First-principles data

delta-HAlO2 (#31) | DFT-LDA | cell volume (Z = 2) 54.26 Å³
lithium copper vanadium oxide LiCuV2O6 (#146) | r2SCAN+U | cell volume (hexagonal axes, Z = 3) 295.2 Å³
Mg-Pb compound MgPb (#187) | r²SCAN | cell volume (Z = 1) 52.84 Å³
SrIn2As2 (P63/mmc) | AM05 | cell volume 280.3 Å³ | number of atoms in the cell 10 | volume per atom 28.03 Å³